First-principles data

Compound, Space group, Theory, Remark, Result
BaNi2AsP, I4mm, MACE-MPA-0 (machine-learned potential), -, unit cell volume 192.9 Å³; number of formula units Z 2
Cs2SiS3, C2/m, SCAN+rVV10, -, cell volume V (Z = 4) 780.8 Å³; volume per atom 32.53 Å³
TaTiZnGa, I-4m2, HSE03+SOC, -, volume of the conventional unit cell (Z = 2) 125.9 Å³
LaScIn2O6, P-3m1, DFT-PBEsol, -, unit-cell volume 141.5 Å³; number of atoms in the cell 10
Ti3HfCN3, P4mm, MS1, -, cell volume 82.39 Å³; number of atoms in the cell 8; volume per atom 10.30 Å³
BaZrP2, C2/m, DFT-r2SCAN, -, volume of the conventional unit cell (8 atoms) 200.0 Å³
B2 NiAl, Pm-3m, SevenNet-0 (machine-learned potential), -, unit-cell volume 24.04 Å³; number of atoms in the cell 2; volume per atom 12.02 Å³
Li2SiF6 (lithium hexafluorosilicate), P-31m, SevenNet-0+D3(BJ) (machine-learned potential), -, cell volume V 81.61 Å³; number of formula units Z 1
Mn4Fe3Al, Immm, DFT-r2SCAN, doubtful: it relaxed to a cell whose proportions differ from the given one's by over 8%, cell volume V (Z = 2) 216.6 Å³
TiRh, Cmmm, DFT-r2SCAN, -, volume of the conventional unit cell (Z = 4) 117.7 Å³
Bi2ZrSnS6, Pmn2_1, r2SCAN+rVV10, -, cell volume (Z = 8) 2035 Å³
NbRh, Pmma, DFT-r2SCAN, -, unit-cell volume 62.91 Å³; number of atoms in the cell 4; volume per atom 15.73 Å³
Hf3As4, I-43d, PET-OMat-S (machine-learned potential), -, cell volume 540.3 Å³; number of formula units Z 4
VTaNbC3, P4mm, AM05, -, cell volume V (Z = 2) 124.5 Å³
Ta3Si, I-4, DFT-HSE06, -, volume of the unit cell 537.9 Å³; number of formula units Z 8
B2AsSb, R3m, WC, -, unit-cell volume (hexagonal axes) 193.3 Å³; number of formula units Z 3; volume per atom 16.11 Å³
SnGe2Se6, C2/c, DFT-r2SCAN, -, cell volume (Z = 4) 1050 Å³
NaGaSe2, I-42d, DFT-PBEsol, -, cell volume V (16 atoms) 417.4 Å³
zinc-blende InSb, F-43m, MACE-MPA-0 (machine-learned potential), -, unit cell volume 289.0 Å³; number of atoms in the cell 8
Sr2FeWO6 (strontium iron tungstate), P-1, r2SCAN+U, -, unit-cell volume (Z = 2) 253.0 Å³
arsenopyrite-type FeAsSe, -, DFT-PBEsol, -, unit cell volume 184.6 Å³; number of atoms in the cell 12; volume per atom 15.38 Å³
ReMo3O12, Im-3m, DFT-PBEsol, -, cell volume V (Z = 2) 433.2 Å³
Mo6IrAl, Pm-3, HSE12s, -, cell volume V (8 atoms) 119.2 Å³
CdHg4S4Se, R3m, Stillinger-Weber (force field), -, unit-cell volume (hexagonal axes) 768.3 Å³; number of formula units Z 3
Ir2BeAl, Fm-3m, DFT-r2SCAN, -, unit cell volume 195.2 Å³; number of formula units Z 4
HfGeO4, P-4m2, DFT-PBE, -, cell volume V (Z = 1) 65.29 Å³
BaCa2Sb2, P-3m1, DFT-HSE06, -, volume of the conventional unit cell (Z = 1) 195.4 Å³
β-tin monoselenide, Cmcm, DFT (LDA), -, conventional cell volume 203.9 Å³; number of atoms in the cell 8
In2TaSe2, R3m, rev-vdW-DF2, -, "unit cell volume (hexagonal axes, Z = 3) 367.7 Å³"
Pb3Zn2S2Te3, Imm2, BEEF-vdW, -, cell volume V (Z = 2) 715.5 Å³
ZrSn3Se8, P-3m1, rev-vdW-DF2, -, volume of the conventional unit cell 320.6 Å³; number of formula units Z 1
MnNiSb2, P-3m1, DFT-PBE, not the ground state, unit-cell volume (4 atoms) 74.95 Å³; volume per atom 18.74 Å³